DFT results

ordered Ta₀.₅Nb₀.₅ in Pm3̄m / DFT (r2SCAN) / interband imaginary permittivity ε″ at 0.5 eV 6.6 / interband imaginary permittivity ε″ at 0.75 eV 4.9 / interband imaginary permittivity ε″ at 1 eV 6.3 / interband imaginary permittivity ε″ at 1.25 eV 8.4 / interband imaginary permittivity ε″ at 1.5 eV 9.0 / interband imaginary permittivity ε″ at 2 eV 9.3
Mo4 Zr3 in I4/mmm / DFT (r2SCAN) / intraband plasma frequency 4.74 eV / rms Fermi velocity ⟨v_F²⟩^(1/2) 4.29 ×10⁵ m/s / figure of merit ρ0λ 10.6 ×10⁻¹⁶ Ω m² / lowest Drude plasma frequency 3.70 eV / maximum plasma energy ħω_p 5.18 eV / ρλ product along the best axis 8.52 ×10⁻¹⁶ Ω m²
La2Sc4Sn3O2 in I4/mmm / DFT (r2SCAN) / interband imaginary permittivity ε″ at 0.5 eV 28 / interband imaginary permittivity ε″ at 0.75 eV 20 / interband imaginary permittivity ε″ at 1 eV 16 / interband imaginary permittivity ε″ at 1.25 eV 15 / interband imaginary permittivity ε″ at 1.5 eV 13 / interband imaginary permittivity ε″ at 2 eV 14
(110)-oriented Ge1 S3 Sn1 surface in P2₁/c, Sn-terminated, with S beneath, from the bulk band edges / r2SCAN+rVV10 / E_vac − E_VBM 5.1 eV